DFT results

[DFT (r2SCAN)] hexagonal CuGa₃Nb₂ (P6₃/mmc): conventional cell volume (Z = 2) = 177.6 Å³
[WC] cubic MgSe₄Zn₃ (P-43m): conventional cell volume = 186.3 Å³, number of formula units Z = 1
[DFT (PBEsol)] trigonal Ge₅Si₆Sn (P3m1): conventional cell volume (12 atoms) = 267.1 Å³
[DFT (PBE)] LiMgPdCd (F-43m): conventional cell volume = 275.9 Å³, number of formula units Z = 4
[DFT (LDA)] Cs2NaRhCl6 (Fm-3m): conventional cell volume (Z = 4) = 987.8 Å³, volume per atom = 24.69 Å³
[TM] CdGeP₂ chalcopyrite: conventional cell volume = 355.2 Å³, number of formula units Z = 4, volume per atom = 22.20 Å³
[PET-OMat-S (machine-learned potential)] α-ThSi2-type LaSi₂ (I4₁/amd): conventional cell volume (Z = 4) = 260.5 Å³
[PET-OMat-S (machine-learned potential)] NiAs (Cmc21) (remark: doubtful): conventional cell volume (24 atoms) = 344.9 Å³
[r2SCAN+rVV10] rhombohedral BiTe₂Tl (R-3m): conventional cell volume (hexagonal axes) = 416.3 Å³, number of atoms in the cell = 12, volume per atom = 34.69 Å³
[r2SCAN+rVV10] orthorhombic Ag₂S₄SiTl₂ (Ibam): conventional cell volume (36 atoms) = 832.0 Å³
[DFT (PBEsol)] Ag9Au2Sb (C2/m): conventional cell volume = 834.7 Å³, number of formula units Z = 4, volume per atom = 17.39 Å³
[DFT (r2SCAN)] monoclinic CaO₄Sr (C2/m): conventional cell volume (12 atoms) = 155.6 Å³
[DFT (r2SCAN)] MgCu2SiTe4 (Pmn21): conventional cell volume = 444.4 Å³, number of atoms in the cell = 16
[rMS-RPBEl] cubic AgHfInPd (F-43m): conventional cell volume (16 atoms) = 290.1 Å³
[DFT (r2SCAN)] Rh3SnB (I4/mcm): conventional cell volume (Z = 4) = 278.4 Å³, volume per atom = 13.92 Å³
[DFT (PBEsol)] tetragonal Ca₂YZn (P4mm): conventional cell volume (4 atoms) = 120.6 Å³, volume per atom = 30.15 Å³
[PBE+U] perovskite CrO₃Sm: conventional cell volume (20 atoms) = 235.6 Å³
[DFT (PBEsol)] tetragonal BeN₄Sn₂Zn (I-4): conventional cell volume = 193.9 Å³, number of formula units Z = 2
[PET-OMat-S (machine-learned potential)] orthorhombic C₃NbSi₂ (Imm2): conventional cell volume = 140.7 Å³, number of atoms in the cell = 12
[DFT (r2SCAN)] WOs3 (P63/mmc): conventional cell volume = 115.6 Å³, number of formula units Z = 2
[MACE-MPA-0+D3(BJ) (machine-learned potential)] Ba2GaNbO6 (Fm-3m): conventional cell volume (40 atoms) = 533.4 Å³
[hybrid DFT (HSE06)] Bi2Mn4O9 (C2/c): conventional cell volume = 732.6 Å³, number of formula units Z = 4
[DFT (r2SCAN)] K2Pb2Ge2O7 (P-3): conventional cell volume = 230.2 Å³, number of atoms in the cell = 13
[optB88-vdW] hexagonal CaLa₂Zn₆ (P6/mmm): conventional cell volume = 198.7 Å³, number of atoms in the cell = 9